SrLaAuSeS2 in Cmcm by r2SCAN+rVV10 → hole mass (along a) 0.66 m_e, hole mass (along c) 1.2 m_e, hole mass (along b) 11 m_e
Cs2USCl5 in I4mm by r2SCAN+U → hole mass (in the ab plane) 5.4 m_e, hole mass (along c) 5.3 m_e
Ba2Ca2BiSbSe in I4mm by r2SCAN+rVV10 → hole mass (in the ab plane) 0.98 m_e, hole mass (along c) 0.29 m_e
Sr2UO5 in P21/c by r²SCAN → hole mass (along b) 3.4 m_e, hole mass (at 2° from a) 8.4 m_e, hole mass (at 2° from the normal to the ab plane) 37 m_e
Rb4U5O16Cl2 in P21/c by r²SCAN → hole mass (at 2° from c) 4.8 m_e, hole mass (along b) 5.2 m_e
LaGeS3 in P21/c by r²SCAN → hole mass (at 12° from the normal to the bc plane) 0.78 m_e, hole mass (at 12° from c) 1.4 m_e, hole mass (along b) 2.0 m_e
LaSiBO5 in P31 by r²SCAN → hole mass (along c) 0.72 m_e
RbMgFeF6 in Imma by r2SCAN+U → hole mass (along a) 11 m_e
TbYH2I4 in P-6m2 by r2SCAN+rVV10 → hole mass (in the ab plane) 1.3 m_e, hole mass (along c) 0.76 m_e
AgInF4 in P21/c by r²SCAN → hole mass (along c) 3.2 m_e, hole mass (along b) 3.8 m_e
Pb2CdS3 in Imm2 by r2SCAN+rVV10 → hole mass (along a) 0.31 m_e, hole mass (along c) 0.40 m_e, hole mass (along b) 0.91 m_e
ZnMnTeO6 in P-31c by r2SCAN+U → hole mass (in the ab plane) 6.0 m_e, hole mass (along c) 2.3 m_e
Rb3MnCl6 in P21/c by r2SCAN+U+rVV10 → hole mass (along b) 2.6 m_e, hole mass (along a) 3.3 m_e
V4O9 in C2/m by r2SCAN+U → hole mass (along a) 3.4 m_e, hole mass (along b) 19 m_e
Sn3GeS6 in P21/m by r2SCAN+rVV10 → hole mass (along b) 1.6 m_e, hole mass (at 12° from a) 1.9 m_e, hole mass (at 12° from the normal to the ab plane) 6.1 m_e
C7H5MgNO5 in P21/c by r2SCAN+rVV10 → hole mass (at 14° from the normal to the bc plane) 2.6 m_e, hole mass (at 14° from c) 6.2 m_e, hole mass (along b) 25 m_e
BaAg2HfSe4 in I222 by r2SCAN+rVV10 → hole mass (along c) 0.28 m_e, hole mass (along b) 0.39 m_e, hole mass (along a) 0.44 m_e
Fr2PdTe2 in Immm by r2SCAN+rVV10 → hole mass (along b) 0.44 m_e, hole mass (along a) 1.3 m_e, hole mass (along c) 2.6 m_e
KLaZnS3 in Pnma by r²SCAN → hole mass (along a) 0.83 m_e, hole mass (along b) 1.3 m_e, hole mass (along c) 41 m_e
CsTlSbF5 in Cmcm by r²SCAN → hole mass (along c) 5.1 m_e, hole mass (along a) 8.1 m_e, hole mass (along b) 22 m_e
Rb3Sr2PaO6 in C2/m by r²SCAN → hole mass (at 9° from the normal to the ab plane) 3.0 m_e, hole mass (at 9° from a) 5.0 m_e, hole mass (along b) 5.3 m_e
LaZnInSe3 in Pnma by r2SCAN+rVV10 → hole mass (along b) 0.76 m_e, hole mass (along c) 0.82 m_e, hole mass (along a) 1.3 m_e
Li4GaOsO6 in C2 by r²SCAN → hole mass (along b) 2.8 m_e, hole mass (at 11° from [10−1]) 6.5 m_e, hole mass (at 11° from [101]) 9.7 m_e
Rb2DyYTe4 in P2/m by r2SCAN+rVV10 → hole mass (along b) 0.38 m_e, hole mass (along a) 0.38 m_e, hole mass (normal to the ab plane) 2.6 m_e
Ba4Ag2Mn2O2(AsO3)(AsO4)3 in P1 by r2SCAN+U → hole mass (at 10° from a) 2.3 m_e, hole mass (at 10° from b) 3.4 m_e
Al2TiI4Br4 in C2/m by r2SCAN+U+rVV10 → hole mass (at 11° from a) 13 m_e, hole mass (at 11° from the normal to the ab plane) 31 m_e, hole mass (along b) 36 m_e
Mg(VO)2(PO4)2 in C2 by r2SCAN+U → hole mass (along b) 3.9 m_e, hole mass (at 5° from c) 5.0 m_e, hole mass (at 5° from the normal to the bc plane) 19 m_e
Li3NiIn2O6 in C2/m by r2SCAN+U → hole mass (along b) 1.2 m_e, hole mass (at 14° from the normal to the ab plane) 2.1 m_e
Ga2SbP in P-4m2 by r2SCAN+rVV10 → hole mass (in the ab plane) 0.23 m_e, hole mass (along c) 0.36 m_e
Li3DySe3 in R-3 by r²SCAN → hole mass (in the ab plane) 1.8 m_e, hole mass (along c) 0.32 m_e
MnS2 in P21/m by r2SCAN+rVV10 → hole mass (along a) 0.31 m_e, hole mass (along b) 0.59 m_e, hole mass (normal to the ab plane) 5.7 m_e
Ca5CrN5 in Pbcm by r²SCAN → hole mass (along c) 3.7 m_e, hole mass (along a) 9.1 m_e